First-principles data

r²SCAN predicts that CaAgAu2Zn2 in P-3m1 has a G of 29.2 GPa, a Young modulus of 77.2 GPa, a Poisson's ratio σ of 0.32, a crystal density of 9.74 g/cm³, a B of 65.5 GPa and an A<sub>U</sub> of 0.55.

r2SCAN+rVV10 gives CaLaCuTeS<sub>2</sub> in Cmcm a G of 14.0 GPa, a Young modulus of 37.9 GPa, a Poisson's ratio σ of 0.35, a crystal density of 4.60 g/cm³, a B of 42.0 GPa and an A<sub>U</sub> of 18.